Calculated properties

CsCo3O6 in Cmcm by r2SCAN => volume of the unit cell 572.4 Å³, number of atoms in the cell 40